{"formula": "Gd2NCl3", "sg": "No. 60", "xc": "DFT (r2SCAN)", "number of electrons in occupied 5d states per Gd atom": 1.5, "occupied Gd 5d band centre relative to the VBM [eV]": -2.23, "number of electrons in occupied 4f states per Gd atom": 7.1, "occupied Gd 4f band centre relative to the VBM [eV]": -3.28, "number of electrons in occupied 2p states per N atom": 4.0, "occupied N 2p band centre relative to the VBM [eV]": -0.58}
{"formula": "CuInHfSe2S", "sg": "No. 63", "xc": "DFT (r2SCAN)", "number of electrons in occupied 3d states per Cu atom": 9.7, "occupied Cu 3d band centre relative to the VBM [eV]": -2.59, "number of electrons in occupied 5s states per In atom": 1.8, "occupied In 5s band centre relative to the VBM [eV]": -3.40, "number of electrons in occupied 5p states per In atom": 0.9, "number of electrons in occupied 5d states per Hf atom": 2.8}
{"formula": "Fr2NaCoH6", "sg": "No. 164", "xc": "DFT (r2SCAN)", "number of electrons in occupied 3d states per Co atom": 7.9, "occupied Co 3d band centre relative to the VBM [eV]": -0.61, "number of electrons in occupied 1s states per H atom": 1.4, "occupied H 1s band centre relative to the VBM [eV]": -2.44}
{"formula": "Mn2AsTe2", "sg": "No. 166", "xc": "r²SCAN+rVV10", "number of electrons in occupied 3d states per Mn atom": 5.5, "band center ε_3d − EF of occupied Mn states [eV]": -3.34, "number of electrons in occupied 4s states per As atom": 1.8, "band center ε_4s − EF of occupied As states [eV]": -11.18, "number of electrons in occupied 4p states per As atom": 4.1, "band center ε_4p − EF of occupied As states [eV]": -3.28}
{"formula": "FePt15Zn4", "sg": "P4/mmm", "xc": "DFT (r2SCAN)", "number of electrons in occupied 3d states per Fe atom": 6.4, "band center ε_3d − EF of occupied Fe states [eV]": -4.12, "number of electrons in occupied 5d states per Pt atom": 9.0, "band center ε_5d − EF of occupied Pt states [eV]": -3.42, "number of electrons in occupied 3d states per Zn atom": 10, "band center ε_3d − EF of occupied Zn states [eV]": -7.14}
{"formula": "Ti3PdPt2Zn2Al", "sg": "No. 38", "xc": "DFT (r2SCAN)", "number of electrons in occupied 3d states per Ti atom": 3.0, "band center ε_3d − EF of occupied Ti states [eV]": -1.96, "number of electrons in occupied 4d states per Pd atom": 9.3, "band center ε_4d − EF of occupied Pd states [eV]": -3.97, "number of electrons in occupied 5d states per Pt atom": 8.9, "band center ε_5d − EF of occupied Pt states [eV]": -4.26}
{"formula": "Ca2Ni4GaP3", "sg": "No. 115", "xc": "DFT (r2SCAN)", "number of electrons in occupied 3d states per Ni atom": 8.9, "band center ε_3d − EF of occupied Ni states [eV]": -2.25, "number of electrons in occupied 4s states per Ga atom": 1.3, "band center ε_4s − EF of occupied Ga states [eV]": -6.92, "number of electrons in occupied 4p states per Ga atom": 2.5, "number of electrons in occupied 3p states per P atom": 4.1}
{"formula": "HfTi3N2", "sg": "No. 12", "xc": "DFT (r2SCAN)", "number of electrons in occupied 5d states per Hf atom": 2.6, "band center ε_5d − EF of occupied Hf states [eV]": -3.71, "number of electrons in occupied 3d states per Ti atom": 2.7, "band center ε_3d − EF of occupied Ti states [eV]": -1.77, "number of electrons in occupied 2p states per N atom": 4.1, "band center ε_2p − EF of occupied N states [eV]": -5.46}